With r²SCAN+rVV10, we obtain for Br4 F2 Nb1 Tl2 (I4/mmm, #139) an average volume per atom of 27 Å3/atom.
With r²SCAN shifted to the HSE06 gap, we obtain for Au4 Hf1 Sn4 Zr2 (I-42m, #121) a n_∞ of 4.38, an electronic contribution to the dielectric constant of 19.1, a RI at 589 nm of 5.01, an optical birefringence (λ → ∞) of 0.006, an optical anisotropy Δn (589 nm) of 0.951 and an absorption threshold for vertical transitions at α = 1 μm⁻¹ of 1.18 eV.
Calculations on In3 Mg2 Zn1 (Cm, #8) with DFT-r2SCAN yield an interband part of Im ε(ω) at a photon energy of 3 eV of 6.4 and an interband part of Im ε(ω) at a photon energy of 5 eV of 1.2.
Calculations on Fe2 Se4 Zn1 (C2/m, #12) with PBEsol+SOC yield a magnetization M of 0.3 μB/atom.
With r²SCAN+rVV10, we obtain for H2 Mg3 O12 Si4 (P-1, #2) (at 300 K) a frequency ω at which the normalized cumulative κ_L of 100 nm grains reaches 50% of 145 cm-1 and a frequency ω at which the normalized cumulative κ_L of 100 nm grains reaches 90% of 290 cm-1.
Calculations on Al4 S1 Se5 (C2/m, #12) with PET-OMAD-S (machine-learned potential) yield a minimum optical phonon frequency ω_min at the Γ point (imaginary modes negative) of -79.79 cm-1.
With r²SCAN+D4, we obtain for the Bi1 Hg1 Li1(100) surface (Pnma, #62) a WF of 3.9 eV.
With DFT-r2SCAN, we obtain for the Nb1 Pd1 Zr2(001) surface (P4/mmm, #123) (terminated by a half-occupied layer of Pd over Zr) a specific surface energy of 1.6 J/m².
Calculations on Bi1 Cu1 Sr1 (P6_3/mmc, #194) with DFT-r2SCAN yield a ρ of 7.19 g/cm³, an energy above the convex hull of competing phases of 33 meV per atom, an energy of cohesion of 3.30 eV per atom and a density of states at the Fermi level of 0.01 per eV per atom.
With DFT-r2SCAN, we obtain for Ge3 Ni1 Sr2 (Fmmm, #69) a product of resistivity and electron mean free path along the least favourable axis of 51.8 ×10⁻¹⁶ Ω m².
Calculations on In0.3125Ga0.6875N/In0.125Al0.875N on ZnO(10−10) with HSE06 + SOC yield a conduction-band offset (In0.125Al0.875N minus In0.3125Ga0.6875N) of 1.22 eV, a computed bandgap of In0.3125Ga0.6875N of 2.12 eV and a computed bandgap of In0.125Al0.875N of 3.97 eV.
Calculations on holes in Ba1 Mg3 Sn2 (C2/m, #12) with HSE06 + SOC yield a thermoelectric power at 600 K and a carrier density of 1e+18 cm⁻³ of 18 μV/K, a thermoelectric power at 600 K and a carrier density of 1e+19 cm⁻³ of 19 μV/K, a thermoelectric power at 600 K and a carrier density of 1e+20 cm⁻³ of 20 μV/K and a thermoelectric power at 600 K and a carrier density of 1e+21 cm⁻³ of 25 μV/K.